| formula | symmetry | theory | result |
|---|---|---|---|
| PbSiCSn | Pmm2 | DFT-PBE | unit cell volume (Z = 1) 94.68 Å³; volume per atom 23.67 Å³ |
| monoclinic hafnium titanium selenide (HfTiSe4) | P2/m | vdW-DF2 | unit cell volume 159.1 Å³; number of formula units Z 1; volume per atom 26.51 Å³ |
| monoclinic Fe-Pd-Pt compound FePd2Pt2 | Cm | EAM (force field) | unit cell volume (Z = 2) 139.8 Å³ |
| triclinic C3H6N8 | P-1 | r²SCAN+D3(BJ) | unit cell volume 283.1 Å³; number of atoms in the cell 34 |